1. Cu2ScGaO4 [P-3m1]: GW (G₀W₀@r2SCAN) quasiparticle weight at the valence band maximum 0.69, Z(CBM) 0.77
2. GdTaxNb1−xO4 (x = 0.75) [C2/c], substitutionally disordered alloy: DFT-r2SCAN mixing energy 0.3 meV/atom, alloy interaction parameter 0.008 eV per shared site, net spin magnetic moment per atom 0.00 μ_B/atom, theoretical density 8.32 g/cc, (V − V_Vegard)/V_Vegard 0.0 %
3. Sc2TiAs3 (scandium titanium arsenide) [I4/mmm]: DFT-r2SCAN volume per atom 19.3 Å³ per atom
4. V-Ni-Cu-Zn compound VNiCuZn [P4mm]: DFT-r2SCAN bulk modulus 158 GPa